Computed values

Within r2SCAN with HSE06 band edges, the V$_\text{La}$ defect in MoLa$_6$O$_{12}$ [No. 148] (remark: further charges may be stable) is found to have a unpaired electrons (charge +3) of 0.00, a unpaired electrons (charge +2) of 1, a unpaired electrons (charge 0) of 1 and a unpaired electrons (charge -3) of 0.00.
The S$_\text{O}$ defect in LiC$_2$O$_2$ [No. 12] (site multiplicity 4, Wyckoff letter h, frac. coords 0 0.26 0.5) was studied in r2SCAN with HSE06 band edges, where its unpaired electrons (charge +1) equals 1 and its unpaired electrons (charge 0) equals 0.00.
The Al$_\text{i}$ defect in defect chalcopyrite Al$_2$CdTe$_4$ was studied in r2SCAN+rVV10 with HSE06 band edges (remark: further charges may be stable), where its unpaired electrons (charge +3) equals 0.00, its unpaired electrons (charge +2) equals 1 and its unpaired electrons (charge +1) equals 0.00.
The Ti$_\text{i}$ defect in Ti$_3$O$_3$N$_2$ [No. 63] was studied in r2SCAN with HSE06 band edges (remark: further charges may be stable), where its unpaired electrons (charge +4) equals 0.00, its unpaired electrons (charge +3) equals 1 and its unpaired electrons (charge +2) equals 2.
The Fe$_\text{Sc}$ defect in ScKO$_2$ [No. 166] was studied in r2SCAN with HSE06 band edges, where its unpaired electrons (charge +2) equals 3, its unpaired electrons (charge +1) equals 4, its unpaired electrons (charge 0) equals 5, its unpaired electrons (charge -1) equals 4 and its unpaired electrons (charge -2) equals 3.
The Sr$_\text{Y}$ defect in Y$_2$SrO$_4$ [No. 63] was studied in r2SCAN with HSE06 band edges (remark: further charges may be stable), where its unpaired electrons (charge 0) equals 1 and its unpaired electrons (charge -1) equals 0.00.
Within r2SCAN with HSE06 band edges, Pb vacancy in Pb4O(BO3)(PO4) [P21/c] (site 4e at 0.27 0.51 0.77) (remark: further charges may be stable) is found to have a unpaired electrons (charge 0) of 0.00, a unpaired electrons (charge -2) of 0.00 and a unpaired electrons (charge -3) of 1.
Within r2SCAN with HSE06 band edges, the V$_\text{Ge}$ defect in CdGeN$_2$ [No. 122] is found to have a unpaired electrons (charge +4) of 0.00, a unpaired electrons (charge +2) of 0.00, a unpaired electrons (charge +1) of 1 and a unpaired electrons (charge 0) of 0.00.
Mg vacancy in MgZnSn2As4 [I-4] was studied in r2SCAN+rVV10 with HSE06 band edges (remark: further charges may be stable), where its unpaired electrons (charge +1) equals 1 and its unpaired electrons (charge -2) equals 0.00.
Within r2SCAN with HSE06 band edges, the Re$_\text{Zr}$ defect in t-ZrO$_2$ is found to have a unpaired electrons (charge +3) of 0.00, a unpaired electrons (charge +2) of 1, a unpaired electrons (charge +1) of 2, a unpaired electrons (charge 0) of 1 and a unpaired electrons (charge -1) of 0.00.
Within r2SCAN with HSE06 band edges, the O$_\text{P}$ defect in Al$_2$Sr$_3$P$_4$ [No. 15] (Wyckoff position 8f (0.16, 0.08, 0.58)) is found to have a unpaired electrons (charge +1) of 0.00, a unpaired electrons (charge 0) of 1 and a unpaired electrons (charge -1) of 0.00.
The V$_\text{F}$ defect in Sn$_2$Na$_3$ClF$_6$ [No. 167] was studied in r2SCAN with HSE06 band edges, where its unpaired electrons (charge +1) equals 0.00, its unpaired electrons (charge 0) equals 1 and its unpaired electrons (charge -1) equals 0.00.
Within r2SCAN+rVV10 with HSE06 band edges, H vacancy in C6H7BrO3 [P212121] (site 4a at 0.18 0.22 0.18) (remark: further charges may be stable) is found to have a unpaired electrons (charge +1) of 0.00, a unpaired electrons (charge 0) of 1 and a unpaired electrons (charge -1) of 0.00.
The O$_\text{F}$ defect in ordered Ga$_{0.5}$Al$_{0.5}$F$_3$ [No. 148] was studied in r2SCAN with HSE06 band edges, where its unpaired electrons (charge +1) equals 2, its unpaired electrons (charge 0) equals 1 and its unpaired electrons (charge -1) equals 0.00.
Pt on Sn's site in rutile SnO2 [P42/mnm] was studied in r2SCAN with HSE06 band edges, where its unpaired electrons (charge +2) equals 0.00, its unpaired electrons (charge +1) equals 1 and its unpaired electrons (charge 0) equals 0.00.
The V$_\text{S}$ defect in Nb$_2$Cs$_5$S$_4$Cl$_9$ [No. 71] was studied in r2SCAN+rVV10 with HSE06 band edges, where its unpaired electrons (charge 0) equals 0.00 and its unpaired electrons (charge -1) equals 1.
The Li$_\text{Ca}$ defect in V$_2$CaO$_6$ [No. 12] was studied in r2SCAN with HSE06 band edges (remark: further charges may be stable), where its unpaired electrons (charge 0) equals 1 and its unpaired electrons (charge -1) equals 0.00.
The V$_\text{Ge}$ defect in CaLi$_2$GeO$_4$ [No. 121] was studied in r2SCAN with HSE06 band edges (remark: further charges may be stable), where its unpaired electrons (charge +3) equals 1, its unpaired electrons (charge +2) equals 0.00, its unpaired electrons (charge +1) equals 1, its unpaired electrons (charge 0) equals 0.00, its unpaired electrons (charge -3) equals 1 and its unpaired electrons (charge -4) equals 0.00.
The V$_\text{Sn}$ defect in half-Heusler SnAuSc was studied in r2SCAN with HSE06 band edges, where its unpaired electrons (charge -1) equals 3.
Within r2SCAN with HSE06 band edges, In on Nb's site in B-Nb2O5 [C2/c] (remark: further charges may be stable) is found to have a unpaired electrons (charge 0) of 0.00, a unpaired electrons (charge -1) of 1 and a unpaired electrons (charge -2) of 0.00.
Within r2SCAN with HSE06 band edges, the Fe$_\text{Mg}$ defect in ordered MgSe$_{0.2}$S$_{0.8}$ [No. 139] (on the 2a site, fractional coordinates 0, 0, 0) is found to have a unpaired electrons (charge +2) of 4, a unpaired electrons (charge +1) of 5, a unpaired electrons (charge 0) of 4 and a unpaired electrons (charge -1) of 3.
The N$_\text{W}$ defect in WZnN$_2$ [No. 194] was studied in r2SCAN with HSE06 band edges, where its unpaired electrons (charge -1) equals 0.00, its unpaired electrons (charge -2) equals 1 and its unpaired electrons (charge -3) equals 0.00.
The N$_\text{Si}$ defect in cubic Si$_3$N$_4$ (on the 8a site, fractional coordinates 0.12, 0.12, 0.12) was studied in r2SCAN with HSE06 band edges (remark: further charges may be stable), where its unpaired electrons (charge +1) equals 0.00, its unpaired electrons (charge 0) equals 1, its unpaired electrons (charge -1) equals 0.00, its unpaired electrons (charge -2) equals 1 and its unpaired electrons (charge -3) equals 0.00.
The Be$_\text{i}$ defect in ordered BeTe$_{0.5}$Se$_{0.5}$ [No. 122] was studied in r2SCAN with HSE06 band edges, where its unpaired electrons (charge +2) equals 0.00, its unpaired electrons (charge +1) equals 1, its unpaired electrons (charge 0) equals 0.00 and its unpaired electrons (charge -1) equals 1.